Calculated properties

With r²SCAN, we obtain for Sr2SiO4 (Fddd) a unit-cell volume of 845.5 Å³ and a number of atoms in the cell of 56. Calculations on CaLa2HfO6 (R-3) with MACE-MPA-0 (machine-learned potential) yield a unit-cell volume (hexagonal axes) of 453.1 Å³ and a number of formula units Z of 3. Calculations on Mn4Pd4BiSb3 (P-43m) with PET-OMat-S (machine-learned potential) yield a unit-cell volume of 245.0 Å³ and a number of atoms in the cell of 12. With GGA-PBEsol, we obtain for Cd2Hg3Zn3S8 (P3m1) a unit-cell volume of 364.5 Å³ and a number of formula units Z of 1. Calculations on AgCu2Al (R-3m) with GGA-PBE yield a unit-cell volume (hexagonal axes) of 338.8 Å³ and a number of atoms in the cell of 24. With CAM-B3LYP, we obtain for Li2Al2SeTe3 (C2) a unit-cell volume (16 atoms) of 452.1 Å³ and a volume per atom of 28.26 Å³. With r²SCAN, we obtain for Cs2K2ZnBi2 (R-3m) a unit-cell volume (hexagonal axes, Z = 3) of 1041 Å³. Calculations on Ca4CoSe5 (R-3m) with MACE-MPA-0 (machine-learned potential) yield a unit-cell volume (hexagonal axes) of 728.8 Å³ and a number of atoms in the cell of 30.